Computed values

Within r²SCAN, Ca$_{4}$PtGa$_{3}$ (Pmm2, No. 25) is found to have a plasma frequency of 3.42 eV, a Fermi velocity v$_{F}$ (rms) of 4.48 ×10⁵ m/s, a ρλ of 20.6 ×10⁻¹⁶ Ω m², a minimum unscreened plasma frequency of 1.83 eV, a maximum plasma energy ħω_p of 4.51 eV and a resistivity–mean free path product along the best axis of 12.8 ×10⁻¹⁶ Ω m².